Crystal; Space group; Functional; Result
tetragonal Ba2SnTcO6; P4/mmm; r2SCAN; theoretical band gap 0.72 eV
rhombohedral PbCdF4; R-3m; HSE06; theoretical least direct gap 5.55 eV